Q: What does PBE give for IrAg (space group R-3m)?
A: The cell volume V (hexagonal axes, 6 atoms) is 95.05 Å³.

Q: What does PET-OMat-S (machine-learned potential) give for LaTi<sub>2</sub>MgC (space group P4/mmm)?
A: The cell volume is 98.75 Å³, the number of atoms in the cell is 5 and the volume per atom is 19.75 Å³.